{"formula": "C15 Ir2Nd", "xc": "HSEsol", "cell volume (Z = 8) [Å³]": 432.5, "volume per atom [Å³]": 18.02}
{"formula": "cubic Rb", "sg": "Im-3m, cubic", "xc": "PET-OMat-S (machine-learned potential)", "unit cell volume (2 atoms) [Å³]": 180.5, "volume per atom [Å³]": 90.23}
{"formula": "tetragonal GaNi2Pt", "sg": "I-4m2, tetragonal", "xc": "MACE-MPA-0 (machine-learned potential)", "cell volume (8 atoms) [Å³]": 102.4}
{"formula": "triclinic RhNi7Ge8", "sg": "P-1, triclinic", "xc": "r²SCAN", "cell volume V (32 atoms) [Å³]": 433.6}
{"formula": "rock-salt SrTe", "sg": "Fm-3m, cubic", "xc": "PET-OMAD-S (machine-learned potential)", "volume of the conventional unit cell (8 atoms) [Å³]": 288.4}
{"formula": "As4Te3S3", "sg": "Cm", "xc": "rev-vdW-DF2", "unit cell volume [Å³]": 500.0, "number of formula units Z": 2}
{"formula": "orthorhombic BaTe2", "sg": "Pnma, orthorhombic", "xc": "r²SCAN+rVV10", "unit cell volume (Z = 4) [Å³]": 437.3}
{"formula": "monoclinic AlIr2ErLa", "sg": "C2, monoclinic", "xc": "GGA-PBEsol", "cell volume V (Z = 2) [Å³]": 205.9}
{"formula": "orthorhombic AcAsTe", "sg": "Pnma, orthorhombic", "xc": "GGA-PBE", "unit cell volume [Å³]": 377.9, "number of formula units Z": 4, "volume per atom [Å³]": 31.49}
{"formula": "orthorhombic Sn2RhY", "sg": "Cmcm, orthorhombic", "xc": "r²SCAN", "unit cell volume [Å³]": 347.8, "number of formula units Z": 4}
{"formula": "rock-salt MnO", "xc": "GGA-PBEsol", "remark": "not the ground state", "cell volume (8 atoms) [Å³]": 81.86}
{"formula": "SrMgSn2Se4", "sg": "Cmmm", "xc": "LAK", "cell volume V (Z = 2) [Å³]": 443.3, "volume per atom [Å³]": 27.70}
{"formula": "Y3RuTl3Ge2", "sg": "P-62m", "xc": "optB88-vdW", "unit cell volume [Å³]": 211.9, "number of formula units Z": 1}
{"formula": "ZrOTe", "sg": "P4/nmm", "xc": "PET-OMAD-S (machine-learned potential)", "unit-cell volume [Å³]": 114.8, "number of atoms in the cell": 6}
{"formula": "trigonal CsGeSbI6", "sg": "P312, trigonal", "xc": "r²SCAN", "unit cell volume [Å³]": 455.8, "number of atoms in the cell": 9, "volume per atom [Å³]": 50.65}
{"formula": "Al2AsP", "sg": "P-4m2", "xc": "LDA", "unit cell volume [Å³]": 84.68, "number of formula units Z": 1}
{"formula": "hexagonal RuB", "sg": "P63/mmc, hexagonal", "xc": "r²SCAN", "volume of the conventional unit cell (Z = 2) [Å³]": 40.32, "volume per atom [Å³]": 10.08}
{"formula": "CoPdP", "sg": "P4/nmm", "xc": "r²SCAN", "unit cell volume (Z = 2) [Å³]": 74.52}
{"formula": "tetragonal SnRb2BrI3", "sg": "I4mm, tetragonal", "xc": "HSE", "unit-cell volume (Z = 2) [Å³]": 696.7}
{"formula": "orthorhombic MgIr3", "sg": "Cmmm, orthorhombic", "xc": "HSE12", "conventional cell volume (8 atoms) [Å³]": 113.4}
{"formula": "rhombohedral Ga5InNP4As", "sg": "R3, rhombohedral", "xc": "MACE-MPA-0+D3(BJ) (machine-learned potential)", "volume of the unit cell (hexagonal axes, 36 atoms) [Å³]": 709.2}
{"formula": "LuAg2In", "sg": "Fm-3m", "xc": "RPBE", "cell volume V [Å³]": 345.7, "number of atoms in the cell": 16}
{"formula": "monoclinic K2TeO4", "sg": "P21/c, monoclinic", "xc": "r²SCAN", "conventional cell volume [Å³]": 545.7, "number of atoms in the cell": 28}
{"formula": "orthorhombic Mo4W", "sg": "Fmmm, orthorhombic", "xc": "MACE-MPA-0 (machine-learned potential)", "volume of the unit cell (20 atoms) [Å³]": 314.8}
{"formula": "rhombohedral SnPb4S3Te2", "sg": "R3m, rhombohedral", "xc": "r²SCAN+rVV10", "conventional cell volume (hexagonal axes, 30 atoms) [Å³]": 863.9}
{"formula": "tetragonal Cu5Ag2", "sg": "I4/mmm, tetragonal", "xc": "GGA-PBEsol", "unit-cell volume (Z = 2) [Å³]": 180.4, "volume per atom [Å³]": 12.88}
{"formula": "monoclinic Zn4S3Te", "sg": "Cm, monoclinic", "xc": "GGA-PBEsol", "cell volume [Å³]": 339.6, "number of formula units Z": 2}
{"formula": "monoclinic V2Zr2S7Se", "sg": "Cm, monoclinic", "xc": "GGA-PBEsol", "volume of the conventional unit cell [Å³]": 474.2, "number of formula units Z": 2, "volume per atom [Å³]": 19.76}
{"formula": "MoReSSe3", "sg": "P3m1", "xc": "LDA", "volume of the unit cell (Z = 1) [Å³]": 112.8, "volume per atom [Å³]": 18.80}
{"formula": "cubic CdNi4Sc", "sg": "F-43m, cubic", "xc": "SCAN", "conventional cell volume (24 atoms) [Å³]": 312.1}
{"formula": "hexagonal WLiN2", "sg": "P63/mmc, hexagonal", "xc": "r²SCAN", "unit-cell volume (Z = 2) [Å³]": 76.80}
{"formula": "cubic RbF", "sg": "F-43m, cubic", "xc": "RPBE", "unit-cell volume (Z = 4) [Å³]": 264.2}